Computed values

When SnRh2Ac (R-3m, no. 166) is calculated with r2SCAN, the ωp is 3.98 eV, the r.m.s. Fermi speed is 5.59 ×10⁵ m/s, the ρ·λ is 18.5 ×10⁻¹⁶ Ω m², the ħω_p,min is 2.86 eV, the highest plasma frequency ωp in any direction is 4.44 eV and the electrical resistivity times electron mean free path (ρ·λ) for transport along the best axis is 15.5 ×10⁻¹⁶ Ω m².

When Al3Pd2Sm (P6/mmm, no. 191) is calculated with r2SCAN with the coupling to phonons, the Sommerfeld constant from r2SCAN with any spin-orbit coupling correction included is 7.92 mJ/(mol K²).

In the lab, SnV3 (A15, Pm-3n) shows an electron–phonon coupling constant of 0.48. When SnV3 (P4/mmm, no. 123) is calculated with r2SCAN, the phonon contribution to the basal-plane electrical resistivity at 300 K is 40.65 μΩ-cm, the c-axis resistivity due to electron-phonon scattering at 300 K is 50.41 μΩ-cm, the electron-phonon coupling constant λ is 0.449 and the electron mean free path at 300 K is 3.414 nm.

When NiAs-type ScTe (P63/mmc) (-2.4% uniaxial strain along [11-20]) is calculated with r2SCAN, the DOS within ~0.2 eV of EF is 0.767 states/eV per atom, the Fermi velocity averaged over the Fermi surface is 3.131 10⁵ m/s and the stress along the uniaxial loading direction (positive for tension) is -1.742 GPa.

We ran r2SCAN on Nb4GaSiC2 (P-6m2) and found that its Nb 4d contribution to N(EF) in states per eV per Nb atom is 0.49, its Ga 4s contribution to N(EF) in states per eV per Ga atom is 0.007, its Ga 4p contribution to N(EF) in states per eV per Ga atom is 0.10, its Si 3p contribution to N(EF) in states per eV per Si atom is 0.27 and its C 2p contribution to N(EF) in states per eV per C atom is 0.061.

Experiment gives Mo on Si a Schottky barrier for electrons of 0.68 eV (n-type, typical value) and a Schottky barrier for holes of 0.42 eV (p-type Si). We ran r2SCAN with HSE06 band edges on Mo on Si(111) (remark: this method failed a lab check: a barrier's change between two contacts on one III–V crystal; this method failed a lab check: a barrier's change between two nitrides or other such compounds on Si or Ge) and found that its n-SBH is 0.465 eV and its p-SBH is 0.654 eV.

We ran r2SCAN on Sc3PdGa (Cmcm) and found that its D(EF) is 0.54 per eV per atom.

We ran r2SCAN on a (101) slab of AlIrSi (Cmce, no. 64) and found that its γ_surf is 1.59 J/m².